Calculated properties

Compound; Space group; Functional; Result
Hf2Sc3; C2/c; DFT-r2SCAN; "net magnetization 0.054 T; Fermi-level spin polarization -18 %"
Ti3MoRu; Cmcm; DFT-r2SCAN; "net magnetization 0.16 T; Fermi-level spin polarization 25 %"
A-type Eu2O3; P-3m1; DFT-r2SCAN; net magnetization 1.95 T
KEuAsO4; P21/m; DFT-r2SCAN; net magnetization 0.67 T
RuHg2RbBr8; P-1; r2SCAN+rVV10; net magnetization 0.032 T
Tl2BaNp3O12; R-3m; DFT-r2SCAN; "net magnetization 0.036 T; Fermi-level spin polarization 100 %"
Mn2TaTi; Fm-3m; DFT-r2SCAN; "net magnetization 0.13 T; Fermi-level spin polarization -53 %"
K4ScPu3Te8; R-3m; r2SCAN+rVV10; net magnetization 0.31 T
IrRhFe6; P4/mmm; DFT-r2SCAN; "net magnetization 2.21 T; Fermi-level spin polarization -25 %"
Ce4RhBr5; C2/m; r2SCAN+U; "net magnetization 0.016 T; Fermi-level spin polarization 42 %"
ordered Sr1.5Ca3.5Ga2; C2/m; DFT-r2SCAN; "net magnetization 0.001 T; Fermi-level spin polarization 71 %"
Mg(BF4)3; P63/m; r2SCAN+rVV10; "net magnetization 0.064 T; Fermi-level spin polarization -100 %"
IrAgNaCl6; P-31c; DFT-r2SCAN; "net magnetization 0.056 T; Fermi-level spin polarization -97 %"
GaNiLa2O6; P21/c; r2SCAN+U; net magnetization 0.10 T
FeMg2AmH8; P-3m1; DFT-r2SCAN; "net magnetization 0.76 T; Fermi-level spin polarization 100 %"
Pt2PdNi2; C2/m; DFT-r2SCAN; "net magnetization 0.50 T; Fermi-level spin polarization -67 %"
CeScCl5; P21/m; r2SCAN+U; net magnetization 0.13 T